Simulation summary

orthorhombic Y3ScSb4 (Cmmm) was studied in hybrid DFT (HSE06), where its computed E_gap with SO coupling equals 0.00 eV.

Within DFT (r2SCAN), Zn6GaAl5 (Cmmm) is found to have an unscreened intraband plasma energy of 10.96 eV, a smallest principal value of unscreened ħω_p of 10.50 eV, a lowest plasmon energy ħω_pl of 14.28 eV, a quasi-static Q_LSPR (−ε_1/ε_2) at 633 nm of 0.61, a solar absorptance of an opaque sample of 12 % and a daylight transmission at 10 nm thickness of 8 %.

Within DFT (r2SCAN), monoclinic Y5CuSe4 (C2/m) is found to have a density of electronic states at ε_F of 0.37 per eV per atom.

monoclinic PdAu2F8 (P21/c) was studied in r2SCAN and HSE06, where its centre of the most intense infrared absorption band equals 554 cm-1, its intensity of the strongest IR band equals 450 km/mol, its combined IR intensity of all vibrational modes equals 2000 km/mol and its frequency of the highest polar LO mode equals 638 cm-1.

a (100)-oriented monoclinic C2H10CdCl4N2 surface (P21/c) (top layer Cl, then Cd, from the bulk band edges) was studied in hybrid DFT (HSE06), where its surface ionization potential equals 8.04 eV.

Within DFT (r2SCAN), Sc3IrC4 (C2/m) is found to have a B_0 of 202 GPa.

tetragonal ordered Hg0.5Cd0.5S (P-4m2) (at a temperature of 300 K) was studied in r2SCAN+rVV10, where its third- to second-order force ratio F_3/F_2 in percent at classical thermal displacements equals 25, its % of heat-carrying phonon scattering from 4ph processes equals 44 and its coherence contribution to lattice thermal conductivity in percent equals 10.

Within hybrid DFT (HSE06), PaOSCl (R3m) is found to have a computed direct gap E_g^dir of 3.01 eV, a computed E_gap with SO coupling of 2.48 eV and a computed spin-orbit-corrected direct band-gap energy of 2.79 eV.

Within hybrid DFT (HSE06), cubic MnHg3Se4 (P-43m) ((111) in-plane biaxial strain of -0.5%) is found to have a net spin moment of 0.62 Bohr magnetons per atom.

Within DFT (r2SCAN), CuAg2Au8 (C2/m) is found to have a Cu-3d N(E_F) per eV per Cu atom of 0.12, an Ag-4d N(E_F) per eV per Ag atom of 0.051 and an Au-5d N(E_F) per eV per Au atom of 0.081.

WC-type MoN (P-6m2) was studied in vdW-DF-cx, where its density of states within about 0.4 eV of the Fermi energy equals 0.556 states/eV per atom.

MoCo2Ir (Cmcm) was studied in DFT (r2SCAN), where its average volume of molybdenum atoms by Bader partitioning equals 12.4 Å3, its average volume of cobalt atoms by Bader partitioning equals 10.5 Å3 and its average volume of iridium atoms by Bader partitioning equals 17.1 Å3.